Computed values

| crystal | space group | case | theory | remark | result |
|---|---|---|---|---|---|
| Nb2Rh2TlSb | I-42d | - | MS0 | - | mean electron effective mass 0.35 m_e |
| Li$_{3}$Ca$_{2}$OsO$_{6}$ | C2/m, #12 | - | DFT (r2SCAN) | - | electron density of states mass 14 m_e; effective density of conduction states at 300 K 1.3e+21 per cm³; distance to the next conduction band of its spin 0.00 eV; hole mass 14 m_e; hole density of states mass 13 m_e; effective density of valence states at 300 K 1.1e+21 per cm³ |
| W2MoGe2Si4 | Fmm2 | - | DFT (LDA) | - | density of states within about 0.2 eV of the Fermi level 0.123 states/eV per atom |
| Sc4GeO8 | C2/m | - | SevenNet-l3i5+D3(BJ) (machine-learned potential) | - | volume 12 Å³/atom |
| Li$_{2}$HF | C2/m, #12 | - | DFT (LDA) | - | volume 8 Å³/atom |
| melt-quenched amorphous Hf$_{28.6}$Al$_{10.6}$O$_{36.5}$N$_{24.3}$ | - | - | r2SCAN+rVV10 | a learned potential made the glass | harmonic heat capacity (500 K) 0.346 J/(g K); harmonic heat capacity (600 K) 0.359 J/(g K) |
| CaSnO3 | R-3 | interstitial O, in the growth that favours it most | r2SCAN with HSE06 band edges | further charges may be stable | formation energy with Fermi level in mid gap 2.54 eV |
| (102)-oriented B$_{2}$S$_{3}$ surface | P2$_{1}$/c, #14 | top layer B$_{2}$S$_{3}$, then B$_{2}$S$_{3}$, from the bulk band edges | hybrid DFT (HSE06) | - | surface ionization energy 6.8 eV |
| Te$_{2}$O$_{5}$ | P2$_{1}$, #4 | - | DFT (r2SCAN) | - | electron Frohlich coupling 2.86; electron polaron binding 181 meV; electron polaron mass 2.3 m_e; hole Frohlich coupling 5.00; hole polaron binding 334 meV; mean longitudinal polar phonon 62 meV |
| (101)-oriented VMoO$_{5}$ surface | P4/n, #85 | top layer a half-occupied layer of O, then O, a half-occupied layer of O and Mo | r2SCAN+rVV10 | - | filled surface states above valence top 0.25 eV; tensile surface stress averaged over directions 0.7 N/m |
| Li2InGaSe4 | I-4 | - | r2SCAN+rVV10 | - | energy above hull 1 meV/atom; cohesive energy 3.50 eV/atom; density 4.38 g/cm³ |
| KHgIn3 | I4mm | - | DFT (r2SCAN) | - | permittivity at 633 nm (ε1) -1.1; permittivity at 633 nm (ε2) 23 |